## MgHfAu4 (C2/m)
DFT (r2SCAN) results
distance between nearest gold atoms: 2.85 angstrom
nearest-neighbour Hf–Au distance: 2.86 angstrom
nearest-neighbour Mg–Au distance: 2.86 angstrom

## Y2Fe2CP2 (C2/m)
DFT (r2SCAN) results
nearest-neighbour Fe–C distance: 1.80 angstrom
nearest-neighbour Fe–P distance: 2.24 angstrom
nearest-neighbour Y–C distance: 2.54 angstrom

## MnCu2Zn6 (C2/m)
DFT (r2SCAN) results
distance between nearest zinc atoms: 2.53 angstrom
nearest-neighbour Cu–Zn distance: 2.62 angstrom
nearest-neighbour Mn–Zn distance: 2.65 angstrom

## La6Ru2PdBr3 (C2/m)
r2SCAN+rVV10 results
nearest-neighbour La–Ru distance: 2.62 angstrom
nearest-neighbour La–Pd distance: 2.91 angstrom
nearest-neighbour La–Br distance: 3.27 angstrom